Crystal	Symmetry	Case	Theory	Remark	Result
Sr₂EuRhO₆	P2₁/c	-	DFT-r2SCAN	-	calculated whole band gap of the insulating spin 2.96 eV
Nd2NiB10	Pbam	-	DFT-r2SCAN	-	mean Bader charge (Nd) 1.79 e; mean Bader charge (Ni) -0.01 e; mean Bader charge (B) -0.36 e
1T-SiTe₂	-	-	r2SCAN+rVV10	-	lowest optical phonon at the zone centre (negative if imaginary) 82.41 cm⁻¹
Ti₃Ir₂Pt	P4/mmm	-	DFT-r2SCAN	-	density of states within about 0.2 eV of the Fermi level 0.922 states/eV per atom
Mg₄BiSbAs₂O₁₂	Amm2	-	DFT-r2SCAN	-	volume 13.0 Å³/atom
α-B₆O	-	-	PET-MAD-S 1.6 (machine-learned potential)	-	mean lattice thermal conductivity at 300 K 140.5 W/(m K); lattice thermal conductivity across the c axis at 300 K 153.2 W/(m K); lattice thermal conductivity along the c axis at 300 K 115.0 W/(m K); mean lattice thermal conductivity at 300 K with a single isotope of each element 159.6 W/(m K)
Sc₂Fe	I4/mmm	-	DFT-r2SCAN	-	formation energy 0.03 eV/atom
Ca₄GaSi₃	Pmm2	-	DFT-r2SCAN	-	bulk modulus 53 GPa
Ni₂Pd₃	I4/mmm	-	DFT-r2SCAN	-	highest zone-centre line's slope with pressure 3.11 cm⁻¹ per GPa; highest zone-centre line's Grüneisen parameter 2.31; highest Raman-active line's slope with pressure 2.97 cm⁻¹ per GPa; least Grüneisen parameter of a zone-centre line above 50 cm⁻¹ 1.56; bulk modulus under hydrostatic pressure 174 GPa; highest vibration at Γ, without the longitudinal shift 234 cm⁻¹
CuSiO₃	Pmma	ε_biax = +0.5% in the (001) plane	HSE06+D3(BJ)	not the ground state	lowest optical phonon at the zone centre (negative if imaginary) 47.40 cm⁻¹
RhPdCuAl	F-43m	Pd_Cu× defect, pure-element reservoirs, 32-atom supercell	DFT-r2SCAN	-	formation energy 0.75 eV
AgSbS	Pnma	-	r2SCAN+rVV10	-	elastic constant (C11) 68.5 GPa; elastic constant (C12) 33.0 GPa; elastic constant (C13) 45.8 GPa; elastic constant (C22) 70.6 GPa; elastic constant (C23) 44.0 GPa; elastic constant (C33) 63.9 GPa
CuAuSn	I4/mmm	-	DFT-r2SCAN	-	lattice constant a 4.120 Å; lattice constant c 12.79 Å; density 11.60 g/cm³; mean distance to the nearest neighbour 2.685 Å; shortest distance from Cu to its first shell of neighbours 2.655 Å; longest distance from Cu to its first shell of neighbours 2.913 Å
CoPO4	Pna21	-	r2SCAN+U	-	formation energy -1.89 eV/atom
Cs2SeN2	R-3m	-	WC	-	hole mass (harmonic mean over directions) 1.478 m_e
Zn3WN4	Pmn21	holes	r2SCAN + spin-orbit coupling	-	Seebeck coefficient at 900 K (doping 1e+18 per cm³) 748 μV/K; Seebeck coefficient at 900 K (doping 1e+19 per cm³) 551 μV/K; Seebeck coefficient at 900 K (doping 1e+20 per cm³) 356 μV/K; Seebeck coefficient at 900 K (doping 1e+21 per cm³) 182 μV/K
alpha-Al2O3	R-3c	C on Al's site next to Ge on Al's site	DFT-HSE06	-	metastable transition level above valence band (0/-1) 5.38 eV; metastable transition level below conduction band (0/-1) 2.72 eV
Sn2TeS3	C2/m	-	r2SCAN+rVV10 and r2SCAN	-	strongest infrared line 187 cm-1; strongest infrared line's intensity 734 km/mol; total infrared intensity 2423 km/mol; highest polar longitudinal frequency 324 cm-1
orthorhombic MoGe₂	-	(102) surface	RPBE	-	adsorption energy of CO by RPBE -1.25 eV; adsorption energy of COOH by RPBE -0.34 eV; adsorption energy of CO less that of COOH by RPBE -0.91 eV
BaPt2SnBi	P21/m	-	r2SCAN+rVV10	-	states at the Fermi level per eV per atom of its element (Ba 5d) 0.46; states at the Fermi level per eV per atom of its element (Pt 5d) 0.29; states at the Fermi level per eV per atom of its element (Sn 5s) 0.036; states at the Fermi level per eV per atom of its element (Sn 5p) 0.38; states at the Fermi level per eV per atom of its element (Bi 6s) 0.032; states at the Fermi level per eV per atom of its element (Bi 6p) 0.53
RbAlF₄	P4/mmm	conduction electrons	r2SCAN + spin-orbit coupling	-	Seebeck coefficient at 900 K (doping 1e+18 per cm³) -549 μV/K; Seebeck coefficient at 900 K (doping 1e+19 per cm³) -352 μV/K; Seebeck coefficient at 900 K (doping 1e+20 per cm³) -168 μV/K
F-43m ZnTe(111)A on top of P-3c1 Mg₄Ta₂O₉(0001), coincidence cell 2	-	-	r2SCAN+rVV10 with HSE06 band edges	-	valence offset (film less substrate) 2.98 eV; conduction offset (film less substrate) -0.869 eV
MgB₂O₄	Pbcn	-	DFT-r2SCAN	-	rms displacement along one axis at 298 K (Mg) 0.103 Å; rms displacement along one axis at 298 K (B) 0.087 Å; rms displacement along one axis at 298 K (O) 0.098 Å
P6₃/mmc BN(0001)/P-3m1 La₂O₃(0001) interface	-	-	r2SCAN+rVV10	-	work of separation 0.511 J/m²; shortest distance across 1.52 Å; interface dipole 0.725 eV